{"formula": "CsPbBiCl₆", "sg": "P312", "xc": "r2SCAN+rVV10 shifted to the HSE06 gap", "E_onset (direct absorption, α = 1/μm) [eV]": 4.73, "theoretical excess of the optical onset over the energy gap [eV]": 0.27, "E_onset (direct absorption, α = 10/μm) [eV]": 4.95, "α at 589 nm (direct transitions only) [per μm]": 0.00, "maximum theoretical PV efficiency for a 0.5-micrometer-thick absorber (direct absorption only) [%]": 0.0}
{"formula": "Ca₂As₂O₇ (calcium pyroarsenate)", "sg": "P-1", "xc": "hybrid DFT (HSE06)", "theoretical E_gap [eV]": 5.54}
{"formula": "U₂Mn₃Si₅", "sg": "P4/mnc", "xc": "DFT (r2SCAN)", "minimum manganese–silicon bond distance d_min [Å]": 2.40, "minimum uranium–silicon bond distance d_min [Å]": 2.88}
{"formula": "monoclinic NbAs₂(001) on tetragonal ZnGeAs₂(110)", "xc": "r2SCAN+rVV10", "remark": "this method failed a lab check: work of separation", "interface separation energy [J m-2]": 2.12}
{"formula": "CsCrP₂Se₂S₅", "sg": "C2", "xc": "r2SCAN+rVV10 shifted to the HSE06 gap", "refractive index at 589 nm nearly normal to the ab plane": 2.33, "refractive index along the b axis at 589 nm": 2.52, "principal refractive index at 589 nm (4° from a)": 2.58}
{"formula": "monoclinic Co₂Al₉(001) on hexagonal Ru(10-10)", "xc": "r2SCAN+rVV10", "interface separation energy [J m-2]": 4.59, "shortest distance across the interface [Å]": 2.38, "contact potential difference [eV]": -0.475}
{"formula": "Sr3Au2Al7", "sg": "R-3m", "xc": "DFT (r2SCAN)", "interband contribution to ε_2 at 0.5 eV": 81, "interband contribution to ε_2 at 0.75 eV": 50, "interband contribution to ε_2 at 1 eV": 37, "interband contribution to ε_2 at 1.25 eV": 28, "interband contribution to ε_2 at 1.5 eV": 23, "interband contribution to ε_2 at 2 eV": 18}
{"formula": "InSnTe2", "sg": "R-3m", "case": "(10-14) surface", "xc": "DFT (r2SCAN)", "r2SCAN E_ads(H₂O, molecular) [eV]": -0.39}
{"formula": "Tl₂AgTaS₄", "sg": "P2₁/c", "xc": "r2SCAN+rVV10", "mean Tl Bader volume [Å³]": 29.4, "mean Ag Bader volume [Å³]": 21.4, "mean Ta Bader volume [Å³]": 14.2, "mean S Bader volume [Å³]": 28.3}
{"formula": "cubic La₂O₃(110)/orthorhombic Sb₂S₃(100) interface", "xc": "r2SCAN+rVV10 with HSE06 band edges", "valence-band edge of La₂O₃ above that of Sb₂S₃ [eV]": -1.25, "conduction-band edge of La₂O₃ above that of Sb₂S₃ [eV]": 1.88}
{"formula": "SiO₂ (silica)", "sg": "C2", "case": "biaxial ε_∥ = -1.6%, (010) plane", "xc": "non-SCC DFTB (tight binding)", "lowest Γ-point phonon frequency excluding acoustic modes (imaginary reported as negative) [cm^-1]": 46.82}
{"formula": "Ca₅Ta₄O₁₅", "sg": "P-3m1", "xc": "DFT (r2SCAN)", "E_coh with spin-orbit coupling [eV atom⁻¹]": 6.70}